Computed values

At the PBEsol+DMFT at 600 K level, MgCoO₃ [P1̄, triclinic] (double counting: following, bands: pbesol, kelvin: 600) shows a magnetic-ion contribution to the states at the poorer edge of that gap of 0.00 %.